DFT results

PBE+U predicts that K2SrV2O7 (potassium strontium vanadium oxide) (space group I4/mmm) has a conventional cell volume of 318.5 Å³ and a number of formula units Z of 2. DFT (PBEsol) gives CdHgSSe (space group R3m) a conventional cell volume (hexagonal axes) of 321.8 Å³ and a number of formula units Z of 3. r2SCAN meta-GGA gives BaMnS2O8 (space group R-3) a conventional cell volume (hexagonal axes) of 469.2 Å³, a number of formula units Z of 3 and a volume per atom of 13.03 Å³. r2SCAN+U predicts that Ag4Cu3F10 (silver copper fluoride) (space group Immm) has a conventional cell volume (34 atoms) of 441.7 Å³. r2SCAN+rVV10 predicts that Li2AgI3 (lithium silver iodide) (space group Cc) has a conventional cell volume (Z = 4) of 785.5 Å³. DFT (PBEsol) gives Cu2GaAlO4 (copper gallium aluminum oxide) (space group P-3m1) a conventional cell volume of 83.46 Å³ and a number of formula units Z of 1. r2SCAN meta-GGA predicts that vanadium diantimonide (VSb2) (space group I4/mcm) has a conventional cell volume (Z = 4) of 246.7 Å³. DFT-LDA predicts that iron arsenide (FeAs) (space group P6_3/mmc) (remark: not the ground state; doubtful) has a conventional cell volume of 51.95 Å³ and a number of formula units Z of 2.